Calculated properties

| Crystal | Symmetry | Method | Density [g/cc] |
|---|---|---|---|
| Fe$_4$RhPd$_4$ | #139 | r²SCAN | 10 |